Sr3Mn2Cu2As4 (P-3m1) was studied in r²SCAN, where its average Bader volume per Sr atom equals 19.0 Å^3, its average Bader volume per Mn atom equals 15.2 Å^3, its average Bader volume per Cu atom equals 18.2 Å^3 and its average Bader volume per As atom equals 31.5 Å^3.
SiTe$_3$ (Pnma, no. 62) was studied in r2SCAN+rVV10, where its Drude plasma energy ħΩ_p equals 0.51 eV, its square root of the mean-square Fermi velocity equals 2.19 ×10⁵ m/s, its λ × ρ$_0$ equals 457 ×10⁻¹⁶ Ω m², its minimum plasma frequency equals 0.38 eV, its highest plasma frequency ω$_p$ in any direction equals 0.59 eV and its electrical resistivity times electron mean free path (ρ·λ) for transport along the best axis equals 379 ×10⁻¹⁶ Ω m².
ZrSnSe2S2 (Pmn21) was studied in HSE, where its theoretical E$_g$ equals 0.5 eV.
Within vdW-DF-C09, Sr3AlO (Pm-3m) is found to have a V/N of 27 A^3/atom.
Within PBEsol+DMFT at 600 K, paramagnetic, manganese(III) phosphate (Pnma, no. 62) is found to have a largest DMFT instantaneous on-site magnetic moment (z component) of 4.00 μB, a largest long-time local moment (z component, paramagnetic DMFT) of 3.93 μB and a paramagnetic bandgap E$_g$ calculated with DMFT of 1.86 eV.
LiCa2CuH6 (Fm-3m) was studied in r²SCAN, where its ΔH$_f$ equals -0.4 eV atom⁻¹.
the 4H-SiC–a-P$_{0.6}$Mg$_{0.4}$O$_{1.63}$N$_{0.18}$ interface was studied in r2SCAN with hybrid band edges (remark: a learned potential made the glass), where its valence band discontinuity (hole barrier) equals 2.058 eV.
Within r²SCAN, Sc$_3$Pt$_2$Zn$_9$ intermetallic (Immm, no. 71) is found to have an average QTAIM charge of Sc of 1.59 e, an average QTAIM charge of Pt of -1.36 e and an average QTAIM charge of Zn of -0.23 e.
Within r²SCAN, Ag and Al on each other's sites in delafossite AgAlO2 (R-3m) (charge: 0) is found to have a ΔE for site exchange of a nearby atom pair of 7.70 eV.
Within HSE, the N$_{Te}$ defect in cadmium zinc telluride CdZn$_3$Te$_4$ (P$\bar{4}$3m, no. 215) is found to have a (0/-) charge transition level above the VBM of 0.08 eV and a (0/-) charge transition level below the CBM of 1.96 eV.
Within r²SCAN, Hf$_3$Mn$_2$Ga intermetallic (P4/mmm, no. 123) is found to have a lightness in the CIE L*a*b* color space of 78, a CIELAB a* (+ red, − green) of 0.00, a yellowness (b*) of -2 and a metric chroma C*$_{ab}$ of 2.
Within WC, CaLa2InS (P4/mmm) is found to have a theoretical E$_g$ of 0.0 eV.